Calculated properties

We ran r2SCAN meta-GGA on Ce2B3C5 [Amm2, No. 38] and found that its volume of the unit cell (20 atoms) is 216.4 Å³.